Within HISS, Ta4InGeN2 [P-6m2] (on the lattice of V4InGeN2) is found to have a calculated bandgap of 0.00 eV.
Ga4NAs3 [Pmm2] was studied in HSE03, where its calculated bandgap equals 0.00 eV.
tetragonal Y2TiFeSi2 [P-4m2] was studied in DFT-HSE06, where its calculated bandgap equals 0.00 eV.
orthorhombic Ca6MgPd2 [Immm] was studied in DFT-r2SCAN, where its calculated bandgap equals 0.00 eV.